SevenNet-0 (machine-learned potential) run on cubic thallium rubidium selenide (TlRbSe) (F-43m, No. 216) (remark: without LO-TO splitting) finished: highest phonon wavenumber at q = 0 (without LO–TO splitting) = 90 cm-1
rVV10 run on monoclinic C6H6Se4 (P21, No. 4), external pressure of 0.5 GPa finished: volume = 13.4 A^3/atom
r2SCAN+rVV10 run on monoclinic rubidium rhodium uranium selenide (Rb2Rh2USe6) (C2/m, No. 12) finished: magnetic moment per atom = 0.00 μ_B/atom
r2SCAN run on orthorhombic tantalum aluminum germanide (TaAlGe) (Fdd2, No. 43) finished: 5d-projected electron count per Ta site in the occupied bands = 4.3, occupied Ta 5d band centre relative to EF = -2.10 eV, 3p-projected electron count per Al site in the occupied bands = 2.1, occupied Al 3p band centre relative to EF = -3.84 eV, 4s-projected electron count per Ge site in the occupied bands = 1.3, occupied Ge 4s band centre relative to EF = -8.64 eV
r2SCAN run on monoclinic gold indium sulfide (AuInS) (P21/c, No. 14) finished: wavenumber ν̃ of the most intense IR line = 272 cm-1, IIR of the strongest band = 298 km/mol, IR intensity summed over all modes = 987 km/mol, highest polar longitudinal optical phonon frequency = 306 cm-1
r2SCAN run on rhombohedral intermetallic TaNi4Ga3 (R-3m, No. 166) finished: colour parameter L* = 75, colour parameter a* = -1, CIE b* = -1, CIELAB chroma = 1
HSE06 run on tetragonal KLi2AsSe4 (I-42m, No. 121), molybdenum-for-arsenic substitution (remark: further charges may be stable) finished: (+1/0) donor level above the valence band = 0.99 eV, (+1/0) donor level below the conduction band = 0.81 eV
r2SCAN run on orthorhombic KBC4O8 (Cmcm, No. 63) finished: single-crystal elastic constant C44 = 7.4 GPa, single-crystal elastic constant C55 = 2.0 GPa, single-crystal elastic constant C66 = 3.5 GPa
r2SCAN run on orthorhombic scandium niobium antimonide (ScNbSb) (Pnma, No. 62) finished: ε2^inter(3 eV) = 15, ε2^inter(5 eV) = 9.0
r2SCAN+rVV10 run on monoclinic potassium rhenium bromide (KReBr6) (C2/c, No. 15) finished: ρλ along the worst axis = 448 ×10⁻¹⁶ Ω m², degree of spin polarization of the current = 100 %
r2SCAN run on rhombohedral lithium lead fluoride (LiPbF3) (R3c, No. 161) finished: B/G ratio = 1.62, vl = 3.23 km s⁻¹, shear wave velocity = 1.88 km s⁻¹, average sound velocity = 2.09 km s⁻¹, Debye temperature = 269 K, minimum lattice thermal conductivity = 0.73 W/m·K
r2SCAN+rVV10 run on triclinic C34H32Cl4CuN6O2 (P-1, No. 2) finished: magnetic moment per atom = 0.01 μ_B/atom
r2SCAN on a learned potential's paths run on 9R-BaRuO3 (R-3m), O migration by the vacancy mechanism, path: the easiest finished: migration energy ΔEm = 1.58 eV
r2SCAN run on trigonal bismuth magnesium tantalum oxide (Bi15Mg32TaO72) (P3, No. 143) finished: E_form = -2.10 eV atom⁻¹
PBEsol run on tetragonal lithium magnesium aluminum selenide (LiMg2AlSe4) (I-4, No. 82) finished: volume = 24.4 A^3/atom
r2SCAN run on A15 Nb3Si (Pm-3n, No. 223) finished: reflectivity at 450 nm = 52 %, reflectivity at 550 nm = 58 %, reflectivity at 633 nm = 56 %, reflectivity at 650 nm = 56 %